First-principles data

Calculations on a Co substitutional on Pb in clausthalite (PbSe) (at the allowed chemical potentials that minimize its formation energy) with r²SCAN+rVV10 with HSE06 band edges yield a formation energy (EF = Eg/2) of 0.81 eV.
With r²SCAN with HSE06 band edges, we obtain for a N substitutional on Se in orthorhombic PtGeSe in Pca2_1 (at the allowed chemical potentials that minimize its formation energy) a formation energy (EF = Eg/2) of 3.71 eV.
With r²SCAN+rVV10 with HSE06 band edges, we obtain for a F substitutional on Se in γ-GaSe (3a site, fractional coordinates 0, 0, 0.29, growth limit where the defect forms most readily) a formation energy (EF = Eg/2) of 1.65 eV.
Calculations on a P antisite on the Sb site in monoclinic SnCdSbP in Cc (at the allowed chemical potentials that minimize its formation energy) with r²SCAN+rVV10 with HSE06 band edges yield a formation energy (EF = Eg/2) of 0.13 eV.
With r²SCAN with HSE06 band edges, we obtain for interstitial Be in ZnBe2Se3 in Cc (in the growth that favours it most) (remark: further charges may be stable) a formation energy (EF = Eg/2) of 3.01 eV.
With r²SCAN+rVV10 with HSE06 band edges, we obtain for an O substitutional on Sb in rhombohedral ordered Ga0.8Al0.2Sb in R3m (3a site, fractional coordinates 0, 0, 0.85, growth limit where the defect forms most readily) a formation energy (EF = Eg/2) of 3.96 eV.
Calculations on Zn on Ga's site in MgGa2SiAs4 in I-42m (in the growth that favours it most) with r²SCAN with HSE06 band edges yield a formation energy (EF = Eg/2) of 0.24 eV.
With r²SCAN with HSE06 band edges, we obtain for a Ni substitutional on Si in orthorhombic Si2ON2 in Cmc2_1 (at the allowed chemical potentials that minimize its formation energy) (remark: further charges may be stable) a formation energy (EF = Eg/2) of 3.90 eV.
With r²SCAN+rVV10 with HSE06 band edges, we obtain for a Fe substitutional on Sb in tetragonal Ba2GeSb4S10 in P4_2/mbc (lattice site 8h, frac. coords 0.04 0.84 0, in the growth limit where the defect forms most readily) a formation energy (EF = Eg/2) of 1.16 eV.
With r²SCAN with HSE06 band edges, we obtain for a Pd antisite on the La site in monoclinic PdZnLa2O6 in P2_1/c (host decomposition products as atomic reservoirs) a formation energy (EF = Eg/2) of 3.22 eV.
Calculations on an O substitutional on S in wurtzite ZnS in P6_3mc (at the allowed chemical potentials that minimize its formation energy) with r²SCAN with HSE06 band edges yield a formation energy (EF = Eg/2) of 0.63 eV.
Calculations on Ca on Li's site in Li4SeO5 in C2/c (site 8f at 0.11 0.17 0.44, in the growth that favours it most) with r²SCAN with HSE06 band edges (remark: further charges may be stable) yield a formation energy (EF = Eg/2) of 1.76 eV.